DFT results

With MACE-MPA-0 (machine-learned potential), we obtain for orthorhombic Al$_{2}$GaInN$_{4}$ in Amm2 a conventional cell volume of 193.6 Å³ and a number of formula units Z of 2.
Calculations on monoclinic Mo$_{3}$Ti$_{4}$ in C2/m with PBEsol yield a conventional cell volume (Z = 2) of 218.4 Å³.
With PET-OMAD-S (machine-learned potential), we obtain for rhombohedral Sb in R-3m a conventional cell volume (hexagonal axes) of 178.6 Å³ and a number of atoms in the cell of 6.
With r²SCAN, we obtain for tetragonal BeCu$_{2}$Cl$_{4}$ in I$\bar{4}$2m a conventional cell volume of 281.0 Å³, a number of atoms in the cell of 14 and a volume per atom of 20.07 Å³.
Calculations on monoclinic AlScGa$_{4}$N$_{6}$ in Cm with r²SCAN yield a conventional cell volume of 280.5 Å³ and a number of atoms in the cell of 24.
Calculations on InAlN2 in P3m1 with r²SCAN yield a conventional cell volume of 51.75 Å³ and a number of formula units Z of 1.
Calculations on monoclinic Ru$_{7}$Al in P2/m with PBEsol yield a conventional cell volume (8 atoms) of 107.7 Å³ and a volume per atom of 13.47 Å³.
With r²SCAN, we obtain for tetragonal NiZrTi in I4mm a conventional cell volume (6 atoms) of 98.87 Å³ and a volume per atom of 16.48 Å³.